{"formula": "MnZrTaO6", "sg": "P42nm", "xc": "HSE06 hybrid DFT", "computed least direct gap [eV]": 2.83, "computed band gap with spin-orbit coupling [eV]": 2.79}
{"formula": "Sr7CaMn4Fe4O24", "sg": "R3m", "xc": "r2SCAN+U", "field gradient Vzz (Ca) [×10²¹ V/m²]": 0.00}
{"formula": "MgO (magnesium oxide)", "case": "complex formed by titanium substituting for magnesium and interstitial hydrogen", "xc": "HSE06 hybrid DFT", "binding energy (positive if they attract) (Fermi level at the valence band's top) [eV]": -0.71, "binding energy (positive if they attract) (Fermi level at mid-gap) [eV]": -0.34, "binding energy (positive if they attract) (Fermi level at the conduction band's bottom) [eV]": 0.96, "binding energy (positive if they attract) (between neutral defects) [eV]": 2.37}
{"formula": "Ca2Ge", "sg": "Fm-3m", "case": "La on Ca's site, in the growth that favours it most", "xc": "r2SCAN with HSE06 band edges", "formation energy with Fermi level at valence band top (charge +1) [eV]": -0.78, "formation energy with Fermi level at valence band top (charge 0) [eV]": 0.22}